DFT results

Cu8In4Al4SbTe15 [P1] by HSEsol -> magnetic moment 0.00 μB/formula unit